Computed values

formula & symmetry & functional & remark & result \\
\hline
ScZrFe$_{4}$ & F$\bar{4}$3m & the RPA on formation and cohesion (on r²SCAN's orbitals) & from hcp Zr & ΔE$_{f}$^RPA -0.25 eV atom⁻¹ \\
SrSiF$_{6}$ & R$\bar{3}$m & the RPA on formation and cohesion (on r²SCAN's orbitals) & - & ΔE$_{f}$^RPA -3.75 eV atom⁻¹; RPA atomization energy per atom 5.04 eV atom⁻¹ \\
KLi$_{2}$As & Pmmn & the RPA on formation and cohesion (on r²SCAN's orbitals) & from grey As & ΔE$_{f}$^RPA -0.707 eV atom⁻¹ \\